DFT results

When triclinic La2MgRhO6 (space group P-1) is calculated with r2SCAN, the DOS at the Fermi level is 0.29 per eV per atom.
We ran r2SCAN+rVV10 on RbPbBr3 (space group Cmcm) and found that its conduction-band effective mass along a is 0.33 m_0, its c-axis electron effective mass is 0.81 m_0 and its electron effective mass along [010] is 1.3 m_0.
We ran r2SCAN+rVV10 on monoclinic La2NI3 (space group C2/m) (T = 300 K) and found that its κ_ph is 1.6 W/mK, its lattice thermal conductivity κ_pure of isotopically pure material is 1.6 W/mK, its lattice thermal conductivity at a crystallite size of 100 nm is 1.3 W/mK, its lattice contribution to the thermal diffusivity is 1.4 mm²/s, its volumetric heat capacity at constant volume is 1.16 MJ/(m³ K) and its mode-heat-capacity-weighted average anharmonic linewidth as a percentage of frequency is 3.2.
We ran HSE06 on rhombohedral HgGaSbTe (space group R3m) and found that its calculated E_g (direct) is 0.15 eV, its calculated band gap in the presence of spin-orbit coupling is 0.00 eV, its D_calc is 6.76 g/cm³ and its ΔE vs. competing phases is 11 meV per atom.
When Ruddlesden-Popper Rb2CdCl4 is calculated with r2SCAN+rVV10, the calculated E_gap is 3.85 eV.
We ran r2SCAN+rVV10 on monoclinic C5H7ClN2O3S (space group P21/c) and found that its electric field gradient (EFG) V_zz at sulfur nuclei is -1.26 ×10²¹ V/m², its S quadrupolar asymmetry parameter η_Q is 0.76, its abs(C_Q) for S is 2.11 MHz, its position of the highest-frequency peak in the sulfur NQR spectrum is 1.15 MHz, its electric field gradient (EFG) V_zz at chlorine nuclei is 35.7 ×10²¹ V/m² and its Cl quadrupolar asymmetry parameter η_Q is 0.20.
We ran r2SCAN on orthorhombic La2Ni2Sn3 (space group Cmcm) and found that its ħω_p (intraband, unscreened) is 2.11 eV, its smallest principal Drude plasma energy ħω_p is 1.75 eV, its first (lowest) plasmon energy is 13.53 eV, its solar absorptivity of the opaque material is 48 %, its daylight transmission at 10 nm thickness is 27 % and its width of the energy range where the principal components of Re ε differ in sign is 0.00 eV.
We ran r2SCAN on SrVSbO6 (space group P-31c) and found that its 3d orbital population per V atom (occupied states) is 2.8, its mean energy of the filled vanadium 3d states measured from the valence band edge is -3.05 eV, its 5s orbital population per Sb atom (occupied states) is 0.7, its mean energy of the filled antimony 5s states measured from the valence band edge is -7.06 eV, its 5p orbital population per Sb atom (occupied states) is 1.0 and its mean energy of the filled antimony 5p states measured from the valence band edge is -4.04 eV.
We ran HSE06 on hexagonal LiTaO2 (space group P63/mmc) and found that its calculated E_gap is 2.71 eV.
When orthorhombic Sr4CuGa3 (space group Pmm2) is calculated with r2SCAN, the interband ε_2 at 0.5 eV is 52, the interband ε_2 at 0.75 eV is 31, the interband ε_2 at 1 eV is 17, the interband ε_2 at 1.25 eV is 16, the interband ε_2 at 1.5 eV is 18 and the interband ε_2 at 2 eV is 9.5.
When chalcopyrite LiInTe2 (space group I-42d) (+2.4% biaxial strain in the (110) plane, other dimensions held) is calculated with PBEsol, the energy difference ΔE with respect to the unstrained lattice is 6.800 meV per atom and the mean in-plane stress σ_∥ (positive = tensile) is 1.336 GPa.
We ran r2SCAN+rVV10 on BaNb7O9(001) [P4/mmm] on a Ru(10-10) [P63/mmc] substrate and found that its ideal work of separation is 2.64 J m-2, its shortest nearest-neighbour distance across the interface is 2.20 angstrom and its ΔΦ (BaNb7O9 relative to Ru) is -1.93 eV.
We ran PET-OMAD-S (machine-learned potential) on cubic Sr3AlO (space group Pm-3m) and found that its Hill-averaged shear modulus G_H is 29.08 GPa, its VRH Young's modulus is 70.72 GPa, its C11 is 71.81 GPa, its C12 is 26.39 GPa, its C44 is 34.30 GPa and its ν_H is 0.216.
We ran HSE06 on monoclinic LaAg2F6 (space group C2/m) and found that its calculated bandgap E_g for a single spin orientation is 4.77 eV.
When L21-TiNi2Al (-1.6% (001) biaxial strain) is calculated with LDA, the near-Fermi-level density of states (DOS, window half-width ≈ 0.2 eV) is 0.839 states/eV per atom, the Fermi velocity averaged over the Fermi surface is 2.871 10⁵ m/s, the energy difference ΔE with respect to the unstrained lattice is 3.773 meV per atom and the mean in-plane stress σ_∥ (positive = tensile) is -2.990 GPa.
We ran r2SCAN on rhombohedral Sr6MgHf(BO3)6 (space group R-3) and found that its calculated E_gap is 5.51 eV.